crystal & symmetry & theory & result \\
\hline
Sc3Co2Ge3 & Cmcm & r2SCAN meta-GGA & energy above hull 12 meV/atom; cohesive energy 4.87 eV/atom; states at Fermi level 0.35 per eV per atom; unenhanced Sommerfeld coefficient 6.64 mJ/(mol K²); density 5.93 g/cm³ \\
Fe$_2$CuGe$_2$ & Pmma & r2SCAN meta-GGA & isochoric heat capacity (50 K) 29.5 J/(mol K); isochoric heat capacity (100 K) 73.5 J/(mol K); isochoric heat capacity (200 K) 107.0 J/(mol K); isochoric heat capacity (298 K) 116.0 J/(mol K); isochoric heat capacity (600 K) 122.5 J/(mol K); isochoric heat capacity (1000 K) 124.0 J/(mol K) \\
LaRhCuAl2 & P4/nmm & r2SCAN meta-GGA & energy above hull 29 meV/atom; cohesive energy 4.78 eV/atom; states at Fermi level 0.52 per eV per atom; unenhanced Sommerfeld coefficient 6.15 mJ/(mol K²); density 6.39 g/cm³ \\
TiTaInC & P$\bar{6}$m2 & PBEsol+DMFT & electronic heat capacity coefficient γ 3.516 mJ/(mol K²) \\